First-principles data

CuCrS2 in R3m, rhombohedral, calculated at 300 K
functional: r²SCAN
cubic anharmonic force as a percentage of the harmonic force at classical thermal displacements: 20
four-phonon percentage of the total scattering rate of heat-carrying phonons: 20
percentage of lattice thermal conductivity from wave-like tunnelling: 7

Ca2SiO4 in P21/c, monoclinic, calculated at 300 K
functional: r²SCAN
cubic anharmonic force as a percentage of the harmonic force at classical thermal displacements: 15
four-phonon percentage of the total scattering rate of heat-carrying phonons: 6
percentage of lattice thermal conductivity from wave-like tunnelling: 13

CuSO4 in Pnma, at 600 K
functional: r²SCAN
cubic anharmonic force as a percentage of the harmonic force at classical thermal displacements: 20
four-phonon percentage of the total scattering rate of heat-carrying phonons: 32
percentage of lattice thermal conductivity from wave-like tunnelling: 38

GeSbP in Pm, monoclinic, calculated at 600 K
functional: r²SCAN+rVV10
cubic anharmonic force as a percentage of the harmonic force at classical thermal displacements: 24
four-phonon percentage of the total scattering rate of heat-carrying phonons: 19
percentage of lattice thermal conductivity from wave-like tunnelling: 1

Th3P4-type Th3As4, calculated at 300 K
functional: r²SCAN+rVV10
cubic anharmonic force as a percentage of the harmonic force at classical thermal displacements: 14
four-phonon percentage of the total scattering rate of heat-carrying phonons: 4
percentage of lattice thermal conductivity from wave-like tunnelling: 4

ZnMnCr4Te8 in F-43m, at 600 K
functional: r²SCAN+rVV10
cubic anharmonic force as a percentage of the harmonic force at classical thermal displacements: 26
four-phonon percentage of the total scattering rate of heat-carrying phonons: 12
percentage of lattice thermal conductivity from wave-like tunnelling: 4

CuRu2(P2O7)2 in P-1, triclinic, calculated at 300 K
functional: r²SCAN
cubic anharmonic force as a percentage of the harmonic force at classical thermal displacements: 14
four-phonon percentage of the total scattering rate of heat-carrying phonons: 19
percentage of lattice thermal conductivity from wave-like tunnelling: 8

AuInO2 in R-3m, at 300 K
functional: r²SCAN
cubic anharmonic force as a percentage of the harmonic force at classical thermal displacements: 19
four-phonon percentage of the total scattering rate of heat-carrying phonons: 15
percentage of lattice thermal conductivity from wave-like tunnelling: 0.00